Simulation summary

We ran r2SCAN on Ti₄Hf₂Ge₃C₃ (C2/c, no. 15) and found that its unit-cell volume is 676.8 Å³ and its number of atoms in the cell is 48.
We ran r2SCAN on Mg₅Cd₂Se₇ (R3m, no. 160) and found that its unit-cell volume (hexagonal axes) is 1135 Å³ and its number of formula units Z is 3.
When K₂TeBr₃Cl₃ (Cm, no. 8) is calculated with PBEsol+D3(BJ), the unit-cell volume is 500.6 Å³, the number of formula units Z is 2 and the volume per atom is 27.81 Å³.
We ran r2SCAN on Cu₃BaGe₂ (P6/mmm, no. 191) and found that its unit-cell volume is 111.1 Å³ and its number of formula units Z is 1.
When In4CrCl6 (P4/mnc) is calculated with r2SCAN+U+rVV10, the unit-cell volume is 591.1 Å³ and the number of formula units Z is 2.
When ErPO4 (I41/amd) is calculated with B3LYP, the unit-cell volume (Z = 4) is 286.3 Å³.
When TaTiC (P2₁/m, no. 11) is calculated with r2SCAN+SOC, the unit-cell volume is 80.74 Å³ and the number of formula units Z is 2.
We ran PET-OMAD-S (machine-learned potential) on Ga₃N₂Bi (I-4m2, no. 119) and found that its unit-cell volume (12 atoms) is 201.7 Å³.